Simulation summary

1. Au2AgSn2 (P-3m1): r2SCAN+D3(BJ) unit-cell volume 110.2 Å³, number of atoms in the cell 5, volume per atom 22.04 Å³
2. Sr2CaI6 (C2/m): PET-MAD-S 1.6+D3(BJ) (machine-learned potential) unit-cell volume (Z = 2) 779.5 Å³
3. FeAl2 (Pmmm): MACE-MPA-0 (machine-learned potential) unit-cell volume (3 atoms) 45.51 Å³
4. Ag8Al2P (C2/m): PET-OMat-S (machine-learned potential) unit-cell volume (22 atoms) 398.5 Å³, volume per atom 18.11 Å³
5. EuPdGe (P21/c): r²SCAN unit-cell volume (Z = 4) 263.4 Å³, volume per atom 21.95 Å³
6. CuNbMo2Se6 (Cmc21): r2SCAN+rVV10 unit-cell volume (Z = 4) 801.2 Å³
7. platinum: GGA-PBEsol unit-cell volume 60.07 Å³, number of atoms in the cell 4
8. CoGa4Al (I4/mcm): r²SCAN unit-cell volume (Z = 4) 368.2 Å³